crystal  space group  theory  remark  result
hexagonal Al4SiC4  -  r2SCAN  -  electron–LO-phonon coupling constant αe 0.532; electron polaron binding energy 48 meV; polaron-renormalized electron effective mass 0.37 m0; averaged LO-phonon energy ELO 90 meV
Mn3RhSe6  R3  r2SCAN  metallic, and in good metals electrons carry most of the heat  bulk modulus divided by modulus of rigidity 2.67; P-wave velocity VP 4.37 km/s; transverse speed of sound 2.18 km/s; Debye velocity 2.45 km/s; ΘD 266 K; minimum lattice thermal conductivity 0.65 W m⁻¹ K⁻¹